Computed values

* Cu4KS3 (space group No. 123), (001) facet: DFT (r2SCAN) vacuum work function 1.7 eV
* Pd3PtTe8 (space group No. 164), (10-10) facet, 10.5 Å thick film: DFT (r2SCAN) vacuum work function 5.0 eV
* AgCu3 (space group Imma), (001) surface, 7.4 Å film: mBEEF (remark: doubtful) vacuum work function 4.3 eV
* Zr5FeSb3 (space group P63/mcm), (0001) surface, ending in Zr3Sb3 over Zr2Fe: DFT (r2SCAN) vacuum work function 4.0 eV
* UPd2Ge2 (space group I4/mmm), (001) surface, ending in U over Ge: DFT (r2SCAN) vacuum work function 2.5 eV
* Ag7Al (space group I4/mmm), (100) surface, 10.1 Å film: DFT (r2SCAN) vacuum work function 4.2 eV
* ordered Hf2.5Zr0.5Co2 (space group No. 123), (110) facet, 8.9 Å thick film: DFT-PBEsol vacuum work function 3.9 eV
* YGa2 (space group P6/mmm), (11-20) surface: r²SCAN+rVV10 vacuum work function 4.3 eV